When tetragonal sodium europium hafnium fluoride (NaEuHf2F11) (space group I4/m) is calculated with PBE+U, the unit cell volume is 778.8 Å³ and the number of atoms in the cell is 60.

We ran HSEsol on wurtzite zinc monosulfide (space group P6_3mc) and found that its unit cell volume (4 atoms) is 77.28 Å³.

We ran r2SCAN+U on hexagonal titanium ruthenium oxide (TiRu3O6) (space group P6/mmm) and found that its unit cell volume is 265.4 Å³ and its number of atoms in the cell is 20.

When RbHg2GaF8 (space group P-1) is calculated with r²SCAN, the unit cell volume is 177.7 Å³ and the number of formula units Z is 1.

We ran PET-MAD-S 1.6 (machine-learned potential) on orthorhombic Cd3Zn3C2Te2 (space group Cmm2) and found that its unit cell volume is 400.4 Å³ and its number of formula units Z is 2.

When monoclinic lead magnesium selenide (Pb5MgSe6) (space group C2/m) is calculated with PBEsol, the unit cell volume is 651.4 Å³ and the number of atoms in the cell is 24.

When cubic carbon (C) (space group Fd-3m) is calculated with PBEsol, the unit cell volume (8 atoms) is 45.88 Å³.

We ran r²SCAN on monoclinic intermetallic Ti8Nb2Ir (space group C2/m) and found that its unit cell volume (Z = 2) is 370.9 Å³.

We ran r²SCAN on tetragonal intermetallic Mg3Zn2Sn (space group P4/mmm) and found that its unit cell volume (6 atoms) is 116.4 Å³ and its volume per atom is 19.40 Å³.

We ran PET-OMat-S (machine-learned potential) on monoclinic sodium copper silver chloride (NaCu2Ag3Cl6) (space group C2) and found that its unit cell volume (Z = 2) is 599.8 Å³.

We ran PBEsol on orthorhombic intermetallic YSn2 (space group Fddd) and found that its unit cell volume is 663.2 Å³, its number of formula units Z is 8 and its volume per atom is 27.63 Å³.

We ran r²SCAN on NaSmGeO4 (space group Pnma) and found that its unit cell volume (Z = 4) is 406.8 Å³.

When 2H-SiGe is calculated with SevenNet-0 (machine-learned potential), the unit cell volume is 88.26 Å³ and the number of atoms in the cell is 4.

We ran r²SCAN on tetragonal thorium uranium nitride (ThUN2) (space group I4_1/amd) and found that its unit cell volume (16 atoms) is 259.0 Å³.

We ran rev-vdW-DF2 on monoclinic gadolinium indium chloride (GdInCl6) (space group C2/c) and found that its unit cell volume is 912.4 Å³, its number of formula units Z is 4 and its volume per atom is 28.51 Å³.

We ran MACE-MPA-0 (machine-learned potential) on ZrHfNb2N4 (space group P3m1) and found that its unit cell volume is 90.46 Å³ and its number of atoms in the cell is 8.